Computed values

## NaLiPb2Cl6 in R3
MACE-MPA-0 (machine-learned potential) results
unit-cell volume (hexagonal axes): 833.2 Å³
number of atoms in the cell: 30
volume per atom: 27.77 Å³